Computed values

At the HSE06 level, trigonal SrBiRhO6 [#163] shows a calculated minimum direct band gap of 1.01 eV.
According to r2SCAN, tetragonal Na2MnGeS4 [#82] has an effective mass of holes in the a–b plane of 5.8 m₀ and a hole effective mass along the c axis of 13 m₀.
At the HSE06 level, Cd2HgZnS4 [R3m] shows a calculated energy band gap of 1.57 eV.
According to PET-OMat-S (machine-learned potential), Co2HfGe2 [I4/mmm] has a bulk modulus K of 165 GPa.
According to r2SCAN, monoclinic LiYO2 has a bulk/shear modulus ratio of 2.22, a longitudinal sound velocity of 6.62 km s⁻¹, a transverse wave speed c_T of 3.51 km s⁻¹, an average elastic wave velocity v_m of 3.92 km s⁻¹, a θ_Debye of 497 K and a minimum lattice thermal conductivity of 1.4 W/mK.
At the r2SCAN level, cubic ScRuZn4 [#216] shows a lightness in the CIE L*a*b* color space of 81, a colour parameter a* of -4, a color parameter b* of 0.00 and a C*_ab of 5.
According to r²SCAN+rVV10 with HSE06 band edges, Fm-3m Au(111) on Fm-3m LaP(100), fit 2 (remark: this method failed a lab check: a barrier's change between two metals on one substrate) has an n-type barrier height of -0.363 eV and a p-type barrier height of 0.437 eV.
According to r²SCAN with spin–orbit coupling, holes in rhombohedral Bi (remark: The undoped crystal's own electrons and holes change the coefficient by 10 μV/K or more up to 10¹⁹ per cm³ at 300 K, up to 10²⁰ at 600 K and up to 10²⁰ at 900 K, and the second set's often at heavier doping and lower temperature too. Those values, of which some even have their sign reversed, hang on the overlap, and on giving electrons and holes the same relaxation time. r2SCAN can close a real gap. HSE06 gives these bands no gap) has a maximum S²σ/τ at 300 K for abs(S) ≥ 100 μV/K of 62 ×10¹⁰ W/(m K² s).
According to HSE06, orthorhombic Ti7Cr [#65] has a lowest zone-centre optic mode frequency (negative when imaginary) of -35.61 1/cm.
At the r2SCAN level, monoclinic Rb3Ag2SrF9 [#12] shows an average Bader charge of Rb of 0.91 e, an average Bader charge of Ag of 1.23 e, an average Bader charge of Sr of 1.69 e and an average Bader charge of F of -0.77 e.
According to r2SCAN, monoclinic Eu2Ni2Al3 [#12] has a saturation magnetization of 1.24 T and a P(E_F) of 33 %.
According to r2SCAN, monoclinic VAsP [#12] has a solar absorptivity of the opaque material of 50 %, a visible light transmittance of a 10 nm film of 19 %, a width of the photon-energy range with hyperbolic dispersion of 0.00 eV and a mean imaginary part of the interband dielectric function from 800 to 2500 nm of 17.
According to r2SCAN, orthorhombic EuHo2S4 [#62] has a bulk/shear modulus ratio of 1.77, a longitudinal sound velocity of 4.28 km s⁻¹, a transverse wave speed c_T of 2.43 km s⁻¹, an average elastic wave velocity v_m of 2.70 km s⁻¹, a θ_Debye of 280 K and a minimum lattice thermal conductivity of 0.62 W/mK.
At the vdW-DF-cx level, tetragonal TiRuFeAl [#119] shows a net magnetization of 0.18 μB per atom.
At the r2SCAN level, rhombohedral Ce4HfO10 [#166] shows an energy above the hull (EAH) of 38 meV per atom, a cohesive energy per atom of 7.07 eV atom⁻¹, a ρ of 7.74 g cm⁻³ and a formation energy E_f calculated with spin–orbit coupling (SOC) of -3.699 eV atom⁻¹.
At the r²SCAN+rVV10 level, orthorhombic Rb2AgAu2 [#71] shows a shear modulus G of 17 GPa and a Young's modulus of 43 GPa.
At the r²SCAN+rVV10 level, monoclinic SrCa2PbBr8 [#10] shows a V_zz(Sr) of 0.90 ×10²¹ V/m², an EFG asymmetry parameter η at the Sr site of 0.86, a Sr quadrupolar coupling magnitude of 6.61 MHz, a highest Sr NQR frequency of 1.03 MHz, a V_zz(Ca) of 0.73 ×10²¹ V/m² and an EFG asymmetry parameter η at the Ca site of 0.82.
At the HSE06 level, Y3RuNi2 [P4/mmm] shows a volume of 19.3 Å^3/atom.
According to r²SCAN with HSE06 band edges, the NbB/ZnO(000-1) interface (remark: this method failed its lab check) has an n-type barrier height of 0.08 eV and a p-type barrier height of 2.42 eV.
According to r²SCAN+rVV10, amorphous 43.4ZnO–36.1SnO2–17.5Ga2O3–3In2O3 (mol%) (remark: a learned potential made the glass) has a minimum thermal conductivity at 300 K (Cahill-Pohl model) of 0.99 W/mK, a Cahill minimum lattice thermal conductivity κ_min at high temperature of 1.1 W/mK, a longitudinal sound velocity v_l of 5.25 km s⁻¹ and a S-wave velocity of 2.70 km s⁻¹.
At the r2SCAN level, V2Mo6Cr [P-3m1] shows a number of electrons in occupied 3d states per V atom of 3.9, a band center ε_3d − E_F of occupied V states of -1.65 eV, a number of electrons in occupied 4d states per Mo atom of 5.2, a band center ε_4d − E_F of occupied Mo states of -2.73 eV, a number of electrons in occupied 3d states per Cr atom of 5.1 and a band center ε_3d − E_F of occupied Cr states of -2.04 eV.
According to r²SCAN+rVV10, rhombohedral BiScSe3 [#160] (calculated at 600 K) has a median mean free path of heat carriers of 23 nm, a κ-weighted median phonon speed of 1.8 km s⁻¹ and a median τ_ph (heat carriers) of 11 ps.
At the r2SCAN level, hexagonal CePt3Al2 [#191] shows a ρ of 12.04 g cm⁻³, a decomposition energy ΔE_d (compound minus competing phases) of 30 meV per atom, a cohesive energy per atom of 5.84 eV atom⁻¹ and a D(E_F) of 0.57 per eV per atom.
According to r2SCAN, monoclinic RbCuGaF6 [#5] has a vibrational free energy at 50 K of 47 meV per atom, a vibrational free energy at 100 K of 44 meV per atom, a vibrational free energy at 200 K of 29 meV per atom, a vibrational free energy at 298 K of 4 meV per atom, a vibrational free energy at 600 K of -110 meV per atom and a vibrational free energy at 1000 K of -319 meV per atom.
At the HISS+SOC level, monoclinic C13H9BrN2O2Te [#14] shows a calculated energy band gap of 2.32 eV.
According to rev-vdW-DF2, a Rb dopant on a Ba site (Rb_Ba) (5-fold site) in hexagonal Ba5Al6 [#187] (1 of 15 replaced) (remark: doubtful: it includes the strain energy of another functional's geometry) has a substitution energy of 1.12 eV.
At the HSE06 level, 6H-RbMgCl3 [P63/mmc] shows a calculated minimum direct band gap of 6.32 eV and a bandgap calculated with spin–orbit coupling (SOC) of 6.31 eV.
At the r2SCAN level, monoclinic Ni3PtSi4 [#11] (calculated at 600 K) (remark: metallic, and in good metals electrons carry most of the heat; by r2SCAN, their part is 44 W/(m K) at 300 K; the lattice part leaves out scattering by electrons, so may be too high) shows a lattice thermal conductivity (κ_l) along [100] of 2.4 W/mK, a lattice thermal conductivity along the b axis of 2.8 W/mK and a κ_L,c of 2.4 W/mK.
At the r2SCAN level, amorphous Zr52B27Ti21 (remark: a learned potential made the glass) shows a mass density of 5.801 g cm⁻³, a CN_avg of 11.547, an average bond length of 2.882 Å and an energy of formation from the elements of -0.175 eV atom⁻¹.
At the r2SCAN level, La8YMg2 [C2/m] shows a logarithmic volume derivative of the magnetic moment of 2.02 and a bulk modulus −V(∂P/∂V) of 26.7 GPa.
At the r2SCAN level, monoclinic CuF2(110) surface [#14] (outermost layer a half layer of F, subsurface a half layer of Cu, a half layer of F and Cu) shows a Cu magnetic moment (topmost sites, within atomic spheres) of 0.73 μB.
At the PBEsol level, rhombohedral Li7TaO6 [#146] shows a lowest zone-centre optic mode frequency (negative when imaginary) of 181.5 1/cm, a mean high-frequency relative permittivity of 3.481, a mean long-wavelength refractive index of 1.866 and a birefringence n_∥ − n_⊥ relative to the optic axis of 0.045.